* BCs$_3$O$_{12}$Se$_3$ (P2$_1$/c): r2SCAN V$_{zz}$(B) -0.55 ×10²¹ V/m², asymmetry parameter of the electric field gradient at B 0.90, abs(C$_Q$) for B 0.544 MHz, max. NQR freq. (B) 0.307 MHz
* As$_2$CoLaPd (P4/nmm): r2SCAN V$_{zz}$(La) -1.21 ×10²¹ V/m², asymmetry parameter of the electric field gradient at La 0.00, abs(C$_Q$) for La 6.03 MHz, max. NQR freq. (La) 1.29 MHz, V$_{zz}$(Co) -4.39 ×10²¹ V/m², asymmetry parameter of the electric field gradient at Co 0.00
* Li2FeGeO4 (Pmn21): r²SCAN+U V$_{zz}$(Li) 0.035 ×10²¹ V/m², asymmetry parameter of the electric field gradient at Li 0.68, abs(C$_Q$) for Li 0.034 MHz, max. NQR freq. (Li) 0.018 MHz, V$_{zz}$(Fe) 13.8 ×10²¹ V/m², asymmetry parameter of the electric field gradient at Fe 0.91
* Ti2FePd9 (P4/mmm): r2SCAN V$_{zz}$(Ti) 0.03 ×10²¹ V/m², V$_{zz}$(Fe) -0.17 ×10²¹ V/m², asymmetry parameter of the electric field gradient at Fe 0.38